First-principles data

crystal	space group	system	functional	cleavage energy [J/m²]
hafnium titanium sulfide (Hf3Ti2S10)	C2/m	nanosheet, 2 layers	r²SCAN+D3(BJ)	0.39
W2S3Se	Pc	nanosheet, 2 layers	r²SCAN+D3(BJ)	0.49
zirconium sulfide (ZrS3)	P21/m	nanosheet, 2 layers	r²SCAN+D3(BJ)-ATM	0.30
CuC4N2H4Cl2	C2/m	nanosheet, 2 layers	rVV10	0.40